DFT results

crystal & space group & theory & remark & result \\
\hline
trigonal PtAg2 & P-3m1, trigonal & r2SCAN & - & volume of the unit cell (3 atoms) 48.96 Å³ \\
Fe2Rh5Si & Pbam & r2SCAN & - & volume of the unit cell 212.6 Å³; number of formula units Z 2; volume per atom 13.29 Å³ \\
orthorhombic HfVMn & Imma, orthorhombic & MACE-MPA-0 (machine-learned potential) & - & volume of the unit cell (Z = 4) 182.5 Å³; volume per atom 15.21 Å³ \\
LaHfNi2Al4 & Amm2 & r2SCAN & - & volume of the unit cell (16 atoms) 277.3 Å³; volume per atom 17.33 Å³ \\
TlAsSe2 & P21/c & LAK & it relaxed far from the starting structure & volume of the unit cell (64 atoms) 2058 Å³ \\
WMo5 & P2/m & PBEsol & - & volume of the unit cell 92.38 Å³; number of formula units Z 1 \\
CuMoO4-III & P-1, triclinic & PET-OMat-S (machine-learned potential) & not the ground state & volume of the unit cell (12 atoms) 141.2 Å³ \\
triclinic Ga27As26N & P1, triclinic & HSE06 & - & volume of the unit cell (54 atoms) 1209 Å³ \\